DFT results

When V substituting for Hf (next to 4 S, 1 Se and 1 Te) in Hf5S6Se2Te2 (space group Cm) (1 in 10) is calculated with r2SCAN+D3(BJ) (remark: doubtful: the moment doesn't fit the electron count, so bands are partly filled on this k-mesh), the net magnetic moment of the simulation cell (spin only) is 1.994 μ_B and the maximum spin magnetic moment on a single atom is 1.784 μ_B. We ran r2SCAN+U+rVV10 on InCrCl4 (space group C2/c, No. 15) and found that its m_e* (DOS) is 3.6 m₀, its conduction band effective density of states N_c at 300 K is 1.7e+20 cm⁻³, its ΔE to next CB (same spin) is 0.01 eV, its absolute energy difference between the majority- and minority-spin conduction band edges is 1.07 eV, its hole effective mass is 2.1 m₀ and its hole density-of-states effective mass is 2.3 m₀. We ran r²SCAN on SrYAu2Ga2 (space group P-3m1, No. 164) and found that its principal EFG component V_zz at the Sr site is -3.66 ×10²¹ V/m², its η of the EFG at Sr is 0.00, its size of the Sr NMR quadrupolar coupling C_Q is 27.0 MHz, its frequency of the uppermost Sr NQR line is 4.49 MHz, its principal EFG component V_zz at the Y site is 2.87 ×10²¹ V/m² and its η of the EFG at Y is 0.00. We ran r²SCAN on Fe-57 Moessbauer spectrometry of Zr2FePtBi2 (space group I-42d, No. 122) and found that its Fe isomer shift δ (vs. α-Fe) is 0.28 mm/s, its quadrupole splitting (QS) at the Fe site is 0.07 mm/s, its principal EFG component V_zz at the Fe site is 0.43 ×10²¹ V/m² and its η of the EFG at Fe is 0.00. When K3Cu3As2 (space group R-3m, No. 166) (for T = 300 K) is calculated with r²SCAN, the percentage ratio of third-order to harmonic forces under classical thermal sampling is 26, the % of heat-carrying phonon scattering from 4ph processes is 30 and the off-diagonal contribution to lattice thermal conductivity in percent is 23. When Y8P4S3 (space group C2/m) is calculated with r²SCAN, the unscreened plasma energy of the conduction electrons is 3.15 eV, the smallest principal value of unscreened ħω_p is 3.02 eV, the lowest plasmon energy is 16.90 eV, the solar absorptance α_s (opaque) is 57 %, the luminous transmittance of a 10 nm thick film is 67 % and the width of the hyperbolic frequency range is 0.00 eV. When MgCd4Hg3Se8 (space group P3m1, No. 156) is calculated with r²SCAN, the heat of formation is -0.7 eV atom⁻¹. When VMoAs2 (space group P-3m1, No. 164) is calculated with GGA-PBEsol, the directionally averaged resistivity–mean free path product is 13.95 10⁻¹⁶ Ω m², the (ρλ)_ab is 15.68 10⁻¹⁶ Ω m², the ρ_0λ along c is 11.43 10⁻¹⁶ Ω m², the Poisson's ratio (Hill) is 0.232, the v_L (polycrystal) is 6.457 km s⁻¹ and the v_t (polycrystal) is 3.813 km s⁻¹. We ran r2SCAN+rVV10 on Cs3BaSr2Cl9 (space group P-3m1, No. 164) and found that its energy spacing of the two uppermost valence bands is 0.00 eV. When InAlO3 (space group P63/mmc, No. 194) is calculated with G₀W₀@r2SCAN, the onset of fast impact ionization (II) by conduction electrons in one-shot GW is 13.02 eV, the calculated G0W0 band gap used for the impact ionization rates is 4.83 eV, the onset energy of fast impact ionization for holes (G0W0) is 11.9 eV and the one-shot GW lifetime of electrons 15 eV above the bottom of the conduction band is 4.83 fs. We ran r²SCAN on W3MoCr4 (space group P4/mmm, No. 123) and found that its elastic modulus c11 is 520 GPa, its elastic modulus c12 is 159 GPa, its elastic modulus c13 is 157 GPa, its elastic modulus c33 is 516 GPa, its elastic modulus c44 is 115 GPa and its elastic modulus c66 is 116 GPa. We ran HSE06 on Ca3Al2(SO4)(OH)2F8·2H2O (space group C2/c, No. 15) and found that its calculated bandgap is 7.8 eV. We ran GFN1-xTB (tight binding) on Si3GeSn2 (space group I-4m2, No. 119) and found that its bulk modulus B is 71 GPa. We ran GGA-PBEsol on VRuGe (space group P-6m2) and found that its bulk modulus B is 222 GPa. When Sc2GeTe4 (space group C2/m, No. 12) is calculated with r2SCAN+rVV10, the principal EFG component V_zz at the Sc site is -0.41 ×10²¹ V/m², the η of the EFG at Sc is 0.55, the size of the Sc NMR quadrupolar coupling C_Q is 2.18 MHz, the frequency of the uppermost Sc NQR line is 0.452 MHz, the principal EFG component V_zz at the Ge site is 0.52 ×10²¹ V/m² and the η of the EFG at Ge is 0.23. We ran r²SCAN on MgHgS2 (space group P3m1) and found that its electron effective mass in the ab plane is 0.18 m₀ and its electron effective mass along c is 0.13 m₀. When AcLuSe3 (space group Cmcm) is calculated with MACE-MPA-0 (machine-learned potential), the VRH shear modulus G is 28.54 GPa, the VRH Young's modulus is 73.24 GPa, the Poisson's ratio (Hill) is 0.283, the v_L (polycrystal) is 3.541 km s⁻¹, the v_t (polycrystal) is 1.948 km s⁻¹ and the Debye temperature from elastic constants is 212.4 K. When La8Sn5Bi (space group I-4) is calculated with r²SCAN, the principal EFG component V_zz at the Bi site is 17.5 ×10²¹ V/m², the η of the EFG at Bi is 0.00, the size of the Bi NMR quadrupolar coupling C_Q is 178 MHz and the frequency of the uppermost Bi NQR line is 29.7 MHz. When Sc4AgGaAl2 (space group R-3m) is calculated with r²SCAN, the ρλ figure of merit along the worst transport axis is 18.8 ×10⁻¹⁶ Ω m². We ran r2SCAN, from the optical spectrum on TaTe5 (space group Cmcm) (wavelength: 633, thickness: 10) and found that its Drude plasma frequency is 3.38 eV. When amorphous HfO2-ZrO2-Al2O3 (35.3 mol% ZrO2 and 7 mol% Al2O3, balance HfO2) is calculated with r2SCAN+rVV10 (remark: a learned potential made the glass; this method failed its lab check; its conductivities tend to be low), the κ_AF(600 K) is 1.06 W/m-K. When UCl3·7H2O (space group P-1) is calculated with HSE06, the calculated bandgap is 2.8 eV. We ran PET-MAD-S 1.6 (machine-learned potential) on BaMgAg2Si (space group I-4m2, No. 119) and found that its bulk modulus B is 53 GPa. We ran r2SCAN+U on Mg4VO5 (space group I4/mmm) and found that its G is 129 GPa and its modulus of elasticity in tension is 310 GPa. We ran r²SCAN on NbNiRhCu (space group I-4m2) and found that its imaginary part of the interband dielectric function at 0.5 eV is 5.8, its imaginary part of the interband dielectric function at 0.75 eV is 13, its imaginary part of the interband dielectric function at 1 eV is 29, its imaginary part of the interband dielectric function at 1.25 eV is 40, its imaginary part of the interband dielectric function at 1.5 eV is 32 and its imaginary part of the interband dielectric function at 2 eV is 29. When Y6C2Se3S (space group C2/m) is calculated with r²SCAN, the ħω_p is 3.20 eV, the root-mean-square Fermi velocity is 4.99 ×10⁵ m/s, the figure of merit ρ_0λ is 25.7 ×10⁻¹⁶ Ω m², the lowest plasma frequency ω_p is 2.77 eV, the largest principal plasma frequency is 3.54 eV and the resistivity × MFP along the best axis is 21.3 ×10⁻¹⁶ Ω m². We ran r²SCAN on HfTi5C4N2 (space group P3m1) and found that its volumetric mass density is 6.62 g cm⁻³, its E_hull (compound itself excluded from the hull) is 33 meV/atom, its E_coh per atom is 7.14 eV atom⁻¹ and its DOS at E_F is 0.21 per eV per atom. When TaW17TcS35 (space group Cm, No. 8) is calculated with r2SCAN+rVV10, the volumetric mass density is 7.72 g cm⁻³, the E_hull (compound itself excluded from the hull) is 64 meV/atom and the E_coh per atom is 5.76 eV atom⁻¹. We ran r2SCAN+rVV10 on PdNF (space group P-1, No. 2) and found that its ħω_p is 1.46 eV, its root-mean-square Fermi velocity is 1.90 ×10⁵ m/s, its figure of merit ρ_0λ is 51.4 ×10⁻¹⁶ Ω m², its lowest plasma frequency ω_p is 0.86 eV, its largest principal plasma frequency is 2.02 eV and its resistivity × MFP along the best axis is 31.3 ×10⁻¹⁶ Ω m². We ran LDA on NiAlAs (space group F-43m) (on the lattice of NiAlP) (remark: without LO-TO splitting) and found that its highest-frequency Γ mode without LO–TO splitting is 337 cm-1. We ran r2SCAN with HSE06 band edges on a Mg monovacancy (V_Mg) in Cu2MgSiSe3S (space group Cm, No. 8) and found that its acceptor ionization energy (0/-1) is 0.00 eV, its acceptor level (0/-1) below E_c is 2.22 eV, its double acceptor level (-1/-2) above E_v is 0.42 eV and its double acceptor level (-1/-2) below E_c is 1.80 eV. We ran PBEsol+D3 on Mg2In2S3Te2 (space group P-3m1, No. 164) and found that its calculated lowest direct band-gap energy E_dir is 1.458 eV.